First-principles data

Calculations on monoclinic Na2Pa2USe6 (space group C2/m, no. 12) with r2SCAN+rVV10 yield a field gradient Vzz (Na) of -0.105 ×10²¹ V/m², a field gradient's asymmetry (Na) of 0.18, a quadrupole coupling size (Na) of 0.265 MHz and a highest NQR line (Na) of 0.133 MHz.